Within r2SCAN+rVV10, Fm-3m MgO(100) on P63/mmc Al5C3N(0001) is found to have a work of separation of 1.01 J/m^2, a minimum distance across the interface d_min of 2.02 Å and an interface dipole of -1.16 eV.
Sr(0001) grown on Cu(100), coincidence cell 2 was studied in r2SCAN+rVV10, where its work of separation equals 1.98 J/m^2, its minimum distance across the interface d_min equals 2.76 Å and its Φ(film) − Φ(substrate) equals -1.79 eV.
Within r2SCAN+rVV10, ScNbO4(110) grown on rhombohedral GeTe(11-20) is found to have a work of separation of 0.46 J/m^2, a minimum distance across the interface d_min of 1.91 Å and an interface dipole of -0.75 eV.
Within r2SCAN+rVV10, Sr2Nb2O7(010) grown on Pb2ZrTiO6(110) [perovskite (100)] is found to have a work of separation of 1.16 J/m^2, a minimum distance across the interface d_min of 2.18 Å and an interface dipole of -0.19 eV.
bcc W(100) grown on Mo3Ge(100) was studied in r2SCAN+rVV10, where its work of separation equals 5.59 J/m^2, its minimum distance across the interface d_min equals 2.56 Å and its Φ(film) − Φ(substrate) equals 0.33 eV.
Within r2SCAN+rVV10, W5Si3(110) grown on PtCoO2(0001) is found to have a work of separation of 6.66 J/m^2, a minimum distance across the interface d_min of 2.44 Å and a Φ(film) − Φ(substrate) of -0.60 eV.
Within r2SCAN+rVV10, Nb2GaC(0001) grown on Sc2Si2O7(110) (remark: this method failed a lab check: work of separation) is found to have a work of separation of 1.72 J/m^2.
Within r2SCAN+rVV10, NiAl(110) on RuSi(110) (caesium chloride structure) is found to have a work of separation of 3.49 J/m^2, a work of adhesion (capped at twice the metal surface energy) of 3.49 J/m^2, a contact angle of 42 deg and a vertical distance across the interface of 1.94 Å.
P-4m2 InGaAs2(100) [zincblende (110)] on F-43m CdS(110) was studied in r2SCAN+rVV10, where its work of separation equals 1.31 J/m^2, its closest atomic contact across the interface equals 2.54 Å and its interface dipole equals -0.33 eV.
Cu(100) grown on KNiF3(100) was studied in r2SCAN+rVV10 (remark: this method failed a lab check: work of separation), where its work of separation equals 1.10 J/m^2.
KMgF3(110) grown on CaP(10-10) was studied in r2SCAN+rVV10, where its work of separation equals 1.82 J/m^2, its minimum distance across the interface d_min equals 2.29 Å and its interface dipole equals 0.464 eV.
Within r2SCAN+rVV10, TiN(001) on top of Ti-ended Ti2SnC(0001) is found to have a work of separation of 2.99 J/m^2, a work of adhesion (capped at twice the metal surface energy) of 2.99 J/m^2 and a vertical distance across the interface of 2.12 Å.